First-principles data

When Mg2CdTe3 (space group Cmc21) is calculated with r²SCAN, the cell volume V (Z = 4) is 822.7 Å³ and the volume per atom is 34.28 Å³.
When W2RuPt (space group P4/mmm) is calculated with r²SCAN, the unit cell volume is 59.99 Å³ and the number of formula units Z is 1.
When hexagonal close-packed Y is calculated with GGA-PBE, the cell volume V is 65.30 Å³, the number of atoms in the cell is 2 and the volume per atom is 32.65 Å³.
We ran LDA on Y2Ga3Al3 (space group Pmmm) and found that its unit cell volume is 144.5 Å³, its number of atoms in the cell is 8 and its volume per atom is 18.06 Å³.